Calculated properties

[r²SCAN] Y₀.₈Ti₀.₂O₁.₁₆N₀.₂₉/GaN heterojunction (remark: a learned potential made the glass): insulator density = 4.650 g/cm³, insulator's optical permittivity = 4.340
[r²SCAN] Sr₀.₆Y₀.₄O₁.₂/4H-SiC heterojunction (remark: a learned potential made the glass): insulator density = 4.46 g/cm³, insulator's optical permittivity = 3.41
[r²SCAN] Hf₀.₅Y₀.₅O₁.₅N₀.₁₇/4H-SiC heterojunction (remark: a learned potential made the glass): insulator density = 7.048 g/cm³, insulator's optical permittivity = 4.183
[r²SCAN] Ga₀.₆Ge₀.₄O₁.₇/4H-SiC heterojunction (remark: a learned potential made the glass): insulator density = 4.129 g/cm³, insulator's optical permittivity = 2.876